According to PET-OMat-S+D3(BJ) (machine-learned potential), tetragonal Hg2S3Zn [I-4m2] has a volume of the conventional unit cell of 282.9 Å³ and a number of formula units Z of 2.

At the r2SCAN meta-GGA level, cubic C2CeGdRu6 [Fm-3m] shows a unit cell volume (Z = 4) of 572.4 Å³.

At the PET-OMat-S (machine-learned potential) level, tetragonal Co4InPt5 [P4/mmm] shows a unit cell volume of 143.7 Å³ and a number of formula units Z of 1.

At the r2SCAN meta-GGA level, orthorhombic Ga4La3Zn4 [Immm] shows a volume of the conventional unit cell (22 atoms) of 480.5 Å³.

At the DFT (PBEsol) level, orthorhombic InLu3N4 [Cmmm] shows a conventional cell volume (Z = 2) of 207.6 Å³.

According to rSCAN, Al [Fm-3m] has a conventional cell volume (4 atoms) of 64.01 Å³.

According to MACE-MPA-0 (machine-learned potential), tetragonal AlInLi2Se4 [I-4] has a unit-cell volume (16 atoms) of 405.1 Å³.

According to HSE06 hybrid DFT, tetragonal BaLiP [P4/nmm] has a unit cell volume (6 atoms) of 146.5 Å³.

According to DFT (PBEsol), TiCo2IrSi5 [P3m1] has a unit cell volume of 125.4 Å³ and a number of formula units Z of 1.

According to PET-OMat-S (machine-learned potential), Y5PAs4 [Immm] has a volume of the unit cell of 487.3 Å³ and a number of formula units Z of 2.

According to r2SCAN meta-GGA, orthorhombic Co5Ta2W [Pmmm] has a cell volume (Z = 1) of 100.4 Å³.

At the r2SCAN meta-GGA level, monoclinic InLa4PbRh4 [C2/m] shows a volume of the unit cell of 475.6 Å³, a number of atoms in the cell of 20 and a volume per atom of 23.78 Å³.

According to r²SCAN+rVV10, monoclinic O9Ta3Y [P21/m] has a unit cell volume of 318.5 Å³ and a number of atoms in the cell of 26.

At the PET-OMat-S (machine-learned potential) level, tetragonal SeSn [P42/mmc] shows a unit-cell volume of 124.7 Å³ and a number of atoms in the cell of 4.

According to PET-OMat-S (machine-learned potential), orthorhombic B2CaS4 [Cccm] has a unit cell volume (Z = 4) of 513.0 Å³.

According to PET-OMat-S (machine-learned potential), B27 SiTi has a unit cell volume (Z = 4) of 119.6 Å³.

At the r2SCAN meta-GGA level, NiAs-type AlP [P63/mmc] shows a unit cell volume (Z = 2) of 63.72 Å³ and a volume per atom of 15.93 Å³.

According to r2SCAN meta-GGA, trigonal BaSi2 [P-3m1] has a unit cell volume (Z = 1) of 76.56 Å³ and a volume per atom of 25.52 Å³.

At the PBE+D3 level, SiB6 [Pm-3m] (remark: D3 may have made this false) shows a conventional cell volume (7 atoms) of 68.95 Å³.

According to r²SCAN+rVV10, cubic Cl6Cs2Zr [Fm-3m] has a unit cell volume of 1097 Å³ and a number of formula units Z of 4.

According to vdW-DF3-opt2, spinel CdFe2O4 [Fd-3m] has a cell volume (Z = 8) of 658.0 Å³.

According to DFT-LDA, hexagonal AgC6 [P6/mmm] (remark: doubtful: it relaxed to a cell whose proportions differ from the given one's by over 8%) has a cell volume V of 84.31 Å³ and a number of atoms in the cell of 7.

According to HSE06 hybrid DFT, tetragonal GaMgPd6 [P4/mmm] has a unit cell volume of 120.2 Å³, a number of formula units Z of 1 and a volume per atom of 15.02 Å³.

According to DFT (PBE), NbN [I41md] has a cell volume V of 87.50 Å³ and a number of formula units Z of 4.